DFT results

Within r2SCAN, trigonal Np2O9PbRb3 in No. 164 is found to have a nearest neighbours (Np–O) of 2.01 Å, a nearest neighbours (Pb–O) of 2.32 Å and a nearest neighbours (Rb–O) of 3.03 Å.
Within r2SCAN+U, KRa2Cr2F11 in I4/mmm is found to have a nearest neighbours (Cr–F) of 1.88 Å, a nearest neighbours (Ra–F) of 2.84 Å and a nearest neighbours (K–F) of 3.06 Å.
rhombohedral SbSe3Si in No. 148 was studied in r2SCAN+rVV10, where its nearest neighbours (Si–Si) equals 2.28 Å, its nearest neighbours (Si–Se) equals 2.29 Å and its nearest neighbours (Sb–Se) equals 2.91 Å.
Within r2SCAN, hexagonal CaGa9Ir2 in No. 191 is found to have a nearest neighbours (Ir–Ga) of 2.35 Å and a nearest neighbours (Ca–Ga) of 3.40 Å.
Within r2SCAN+rVV10, orthorhombic BaCuLuSe3 in No. 63 is found to have a nearest neighbours (Cu–Se) of 2.44 Å, a nearest neighbours (Lu–Se) of 2.77 Å and a nearest neighbours (Ba–Se) of 3.23 Å.
tetragonal CdFrLiTe2 in No. 119 was studied in r2SCAN+rVV10, where its nearest neighbours (Cd–Te) equals 2.86 Å, its nearest neighbours (Li–Te) equals 2.86 Å and its nearest neighbours (Fr–Te) equals 4.00 Å.
Within r2SCAN, hexagonal Ag6La2Sr in No. 191 is found to have a nearest neighbours (Ag–Ag) of 2.75 Å, a nearest neighbours (La–Ag) of 3.36 Å and a nearest neighbours (Sr–Ag) of 3.37 Å.
monoclinic InK3Se3 in No. 12 was studied in r2SCAN+rVV10, where its nearest neighbours (In–Se) equals 2.53 Å and its nearest neighbours (K–Se) equals 3.10 Å.
Within r2SCAN+rVV10, tetragonal Br5Fr2Pd in No. 123 is found to have a nearest neighbours (Pd–Br) of 2.49 Å and a nearest neighbours (Fr–Br) of 3.76 Å.
monoclinic Ga2Na2SeTe3 in No. 5 was studied in r2SCAN+rVV10, where its nearest neighbours (Ga–Se) equals 2.41 Å, its nearest neighbours (Ga–Te) equals 2.61 Å and its nearest neighbours (Na–Se) equals 2.87 Å.
Within r2SCAN+rVV10, Cs2Ag2Ni(SCN)6·2H2O in P21/c is found to have a nearest neighbours (O–H) of 0.98 Å, a nearest neighbours (C–N) of 1.17 Å, a nearest neighbours (C–S) of 1.63 Å, a nearest neighbours (Ni–N) of 2.01 Å, a nearest neighbours (Ag–S) of 2.52 Å and a nearest neighbours (Cs–O) of 3.21 Å.
Ac2PuO6 in Pnnm was studied in r2SCAN+U, where its nearest neighbours (Pu–O) equals 1.97 Å and its nearest neighbours (Ac–O) equals 2.43 Å.
Within r2SCAN+rVV10, monoclinic Cs4I7Y in No. 12 is found to have a nearest neighbours (Y–I) of 2.97 Å and a nearest neighbours (Cs–I) of 3.70 Å.
orthorhombic Mg5Ni6Sn in No. 65 was studied in r2SCAN, where its nearest neighbours (Mg–Ni) equals 2.61 Å and its nearest neighbours (Ni–Sn) equals 2.61 Å.
monoclinic C12H8Cl4N2 in No. 15 was studied in r2SCAN+rVV10, where its nearest neighbours (H–N) equals 1.01 Å, its nearest neighbours (C–H) equals 1.08 Å, its nearest neighbours (C–N) equals 1.37 Å, its nearest neighbours (C–C) equals 1.38 Å and its nearest neighbours (C–Cl) equals 1.74 Å.
Within r2SCAN, monoclinic N6Sc3Ti2Zr in No. 12 is found to have a nearest neighbours (Ti–N) of 2.16 Å, a nearest neighbours (Sc–N) of 2.20 Å and a nearest neighbours (Zr–N) of 2.22 Å.
Within r2SCAN+U, monoclinic O5PuV in No. 15 is found to have a nearest neighbours (V–O) of 1.71 Å and a nearest neighbours (Pu–O) of 2.05 Å.
Within r2SCAN+rVV10, rhombohedral TaTe8Zr3 in No. 166 is found to have a nearest neighbours (Ta–Te) of 2.82 Å and a nearest neighbours (Zr–Te) of 2.89 Å.
tetragonal CoNi12V3 in No. 123 was studied in r2SCAN, where its nearest neighbours (V–Ni) equals 2.41 Å, its nearest neighbours (Ni–Ni) equals 2.47 Å and its nearest neighbours (Co–Ni) equals 2.49 Å.
PdPt2Au9 in P4/mmm was studied in r2SCAN, where its nearest neighbours (Au–Au) equals 2.87 Å, its nearest neighbours (Pd–Au) equals 2.87 Å and its nearest neighbours (Pt–Au) equals 2.88 Å.
La3Ni2 in C2/m was studied in r2SCAN, where its nearest neighbours (Ni–Ni) equals 2.73 Å and its nearest neighbours (La–Ni) equals 2.79 Å.
monoclinic Co2O5P in No. 15 was studied in r2SCAN+U, where its nearest neighbours (P–O) equals 1.54 Å and its nearest neighbours (Co–O) equals 1.89 Å.
tetragonal AsRh3Y in No. 107 was studied in r2SCAN, where its nearest neighbours (Rh–As) equals 2.31 Å and its nearest neighbours (Y–Rh) equals 2.96 Å.
Within r2SCAN, tetragonal CrGa2Ir4Sc in No. 123 is found to have a nearest neighbours (Cr–Ir) of 2.60 Å, a nearest neighbours (Ir–Ga) of 2.60 Å and a nearest neighbours (Sc–Ir) of 2.73 Å.
BaSnS2 in Pnma was studied in r2SCAN+rVV10, where its nearest neighbours (Sn–S) equals 2.54 Å and its nearest neighbours (Ba–S) equals 3.16 Å.
Within r2SCAN, rhombohedral Ca4O6Pt in No. 167 is found to have a nearest neighbours (Pt–O) of 2.03 Å and a nearest neighbours (Ca–O) of 2.32 Å.
orthorhombic Pd5Y6Zn in No. 65 was studied in r2SCAN, where its nearest neighbours (Y–Pd) equals 2.99 Å and its nearest neighbours (Y–Zn) equals 3.05 Å.
Within r2SCAN, LiTaSe3 in C2 is found to have a nearest neighbours (Ta–Se) of 2.40 Å and a nearest neighbours (Li–Se) of 2.70 Å.
Ca3Ni2As3 in Cmcm was studied in r2SCAN, where its nearest neighbours (Ni–As) equals 2.35 Å, its nearest neighbours (Ca–As) equals 2.91 Å and its nearest neighbours (Ca–Ni) equals 3.01 Å.
CrAmS3 in Pnma was studied in r2SCAN, where its nearest neighbours (Cr–S) equals 2.36 Å and its nearest neighbours (Am–S) equals 2.92 Å.
hexagonal AlTe in No. 194 was studied in r2SCAN+rVV10, where its nearest neighbours (Al–Al) equals 2.56 Å and its nearest neighbours (Al–Te) equals 2.67 Å.
triclinic Mn8O30Sr13 in No. 2 was studied in r2SCAN+U, where its nearest neighbours (Mn–O) equals 1.81 Å and its nearest neighbours (Sr–O) equals 2.41 Å.